DFT results

We ran PBE+U on CuNaO₁₂V₆ (P2) and found that its volume of the conventional unit cell (Z = 1) is 263.8 Å³ and its volume per atom is 13.19 Å³. When MgNiFeSnSe4 (Pmmn) is calculated with r2SCAN+rVV10, the volume of the conventional unit cell is 347.4 Å³, the number of formula units Z is 2 and the volume per atom is 21.71 Å³. We ran r²SCAN on Al₂O₆SrTi (P4/mmm) and found that its unit-cell volume is 98.05 Å³, its number of atoms in the cell is 10 and its volume per atom is 9.805 Å³. We ran GGA-PBE on zinc-blende CuCl (F-43m) and found that its volume of the conventional unit cell (Z = 4) is 161.0 Å³. We ran r²SCAN on Ca7Bi2SiO6 (Cmcm) and found that its unit cell volume (64 atoms) is 1263 Å³ and its volume per atom is 19.73 Å³. When AsGa₄P₃ (R-3m) is calculated with MACE-MPA-0 (machine-learned potential), the cell volume (hexagonal axes) is 416.3 Å³ and the number of formula units Z is 3. When NiSb₂Zn (P-3m1) is calculated with r²SCAN, the cell volume (4 atoms) is 78.68 Å³. When alpha-Sn is calculated with GGA-PBEsol, the unit cell volume (8 atoms) is 279.9 Å³. We ran r2SCAN+D3(BJ) on Ca₂CuNSn (P4/mmm) and found that its unit cell volume is 97.98 Å³, its number of atoms in the cell is 5 and its volume per atom is 19.60 Å³. We ran GGA-PBE on BaF₆GaLi (P-31m) and found that its cell volume V is 282.7 Å³, its number of formula units Z is 2 and its volume per atom is 15.71 Å³. We ran mBEEF on half-Heusler HfRhAs (F-43m) and found that its unit cell volume is 214.8 Å³ and its number of formula units Z is 4. We ran GGA-PBEsol on KSe₄TeTl (Cm) and found that its conventional cell volume is 400.1 Å³ and its number of atoms in the cell is 14. When BiO₃Sc (R3c) is calculated with r2SCAN+rVV10, the cell volume (hexagonal axes) is 406.5 Å³, the number of atoms in the cell is 30 and the volume per atom is 13.55 Å³. We ran PET-OMAD-S (machine-learned potential) on Mg₂N₃Ta (C2/c) and found that its cell volume is 293.3 Å³, its number of formula units Z is 4 and its volume per atom is 12.22 Å³. When CdO₂Rb₂ (Pbcn) is calculated with SevenNet-0 (machine-learned potential), the volume of the conventional unit cell is 447.8 Å³ and the number of formula units Z is 4. When Ge₆SSe₃Te₂ (C2/m) is calculated with PET-MAD-S 1.6 (machine-learned potential), the conventional cell volume (24 atoms) is 569.8 Å³. We ran GGA-PBEsol on Cd₅Se₃Te₄Zn₂ (Imm2) and found that its unit cell volume (Z = 2) is 668.9 Å³. We ran r2SCAN+rVV10 on NaPb2NpTe4 (P2/m) and found that its volume of the conventional unit cell (8 atoms) is 267.2 Å³ and its volume per atom is 33.40 Å³. We ran r²SCAN on Au₂MgScSi₂ (P-6m2) and found that its conventional cell volume (6 atoms) is 104.8 Å³. When As₂MgO₈Si (Amm2) is calculated with GGA-PBEsol, the volume of the unit cell (24 atoms) is 272.4 Å³. We ran r2SCAN+rVV10 on Cr₂Cs₉H₅P₄ (C2/m) and found that its unit-cell volume (Z = 2) is 1284 Å³. When ordered PbSe₀.₅Te₀.₅ (R3m) is calculated with HSE, the volume of the conventional unit cell (hexagonal axes, 12 atoms) is 400.5 Å³ and the volume per atom is 33.37 Å³. We ran GGA-PBEsol on ordered Ga₀.₅In₀.₅N (C2/m) and found that its unit cell volume (8 atoms) is 87.84 Å³. We ran BLYP+D3 on MgNa₂Sb₂Zn (P-4m2) and found that its unit-cell volume is 157.3 Å³ and its number of formula units Z is 1. When Al₆Ni₅Pd (Cmmm) is calculated with r²SCAN, the unit-cell volume (24 atoms) is 292.3 Å³ and the volume per atom is 12.18 Å³. We ran GGA-PBEsol on Au₂MgMn₂Sn (Imm2) (remark: not the ground state) and found that its volume of the unit cell is 215.5 Å³, its number of atoms in the cell is 12 and its volume per atom is 17.96 Å³. We ran MACE-MPA-0 (machine-learned potential) on IrPtRuV (Pmmm) and found that its volume of the unit cell is 57.01 Å³, its number of formula units Z is 1 and its volume per atom is 14.25 Å³. When MgO₂Zn (Cmmm) is calculated with GGA-PBE, the unit cell volume is 205.3 Å³ and the number of formula units Z is 4. When C₃Te₂Y₈ (C2/m) is calculated with r²SCAN, the cell volume V (Z = 2) is 676.3 Å³. We ran r2SCAN+rVV10 on Cd₃Cl₁₂Cs₄Pb (Im-3m) and found that its unit cell volume is 1202 Å³ and its number of formula units Z is 2. We ran r2SCANh on As₂MgSi (Pna2₁) and found that its unit cell volume is 373.9 Å³, its number of formula units Z is 4 and its volume per atom is 23.37 Å³. When LiO₂P (P2₁/m) is calculated with PBEsol+D3(BJ) (remark: doubtful: it relaxed to a cell whose proportions differ from the given one's by over 8%), the cell volume V is 88.70 Å³ and the number of atoms in the cell is 8.